ordered Co2Si0.5Ge0.5 (Pmn21, No. 31)
functional: PBEsol+DMFT
electronic heat capacity coefficient γ: 15.432 mJ/(mol K²)